BEEF-vdW gives AuCuIn2 [P-6m2] a volume of the conventional unit cell of 85.12 Å³ and a number of atoms in the cell of 4. SOGGA11 predicts that HfTiZnN [Cmcm] has a volume of the conventional unit cell (16 atoms) of 228.5 Å³ and a volume per atom of 14.28 Å³. r2SCAN meta-GGA gives orthorhombic Mn2Pt5Sn [No. 55] a volume of the conventional unit cell (16 atoms) of 250.7 Å³. HSE06 hybrid DFT gives cubic Co16CrGe7O32 [No. 215] a volume of the conventional unit cell (Z = 1) of 576.2 Å³. r2SCAN meta-GGA predicts that monoclinic BrCaO2 [No. 12] has a volume of the conventional unit cell of 315.7 Å³, a number of atoms in the cell of 16 and a volume per atom of 19.73 Å³. Stillinger-Weber (force field) gives tetragonal CdHg3Se4 [No. 121] a volume of the conventional unit cell of 448.5 Å³ and a number of atoms in the cell of 16. PET-MAD-S 1.6 (machine-learned potential) gives 3R-silver gallium oxide a volume of the conventional unit cell (hexagonal axes, 12 atoms) of 143.7 Å³. HSE06 hybrid DFT predicts that monoclinic AlNbO4 (aluminium niobate) [No. 15] has a volume of the conventional unit cell (Z = 4) of 224.6 Å³. HISS predicts that monoclinic AuBi3Cu [No. 11] has a volume of the conventional unit cell of 255.4 Å³ and a number of atoms in the cell of 10. r2SCAN meta-GGA predicts that orthorhombic LiGaS2 (lithium gallium sulfide) [No. 33] has a volume of the conventional unit cell of 321.0 Å³ and a number of atoms in the cell of 16. DFT (PBEsol) gives cubic Ca2O6SnTi [No. 225] a volume of the conventional unit cell (Z = 4) of 486.2 Å³. HSE06 hybrid DFT predicts that Ba2PbO4 [Pbam] has a volume of the conventional unit cell (14 atoms) of 247.6 Å³. DFT-LDA predicts that trigonal AlGeHSr [No. 156] has a volume of the conventional unit cell (Z = 1) of 72.85 Å³ and a volume per atom of 18.21 Å³. PET-OMat-S (machine-learned potential) predicts that TaNbCr2Mo2 [Imm2] has a volume of the conventional unit cell of 187.1 Å³ and a number of formula units Z of 2. DFT (PBEsol) gives rhombohedral Ge2Mg [No. 166] a volume of the conventional unit cell (hexagonal axes, Z = 3) of 185.5 Å³ and a volume per atom of 20.61 Å³. r2SCAN+rVV10 gives orthorhombic Na2NiP2 [No. 63] a volume of the conventional unit cell of 377.8 Å³ and a number of atoms in the cell of 20.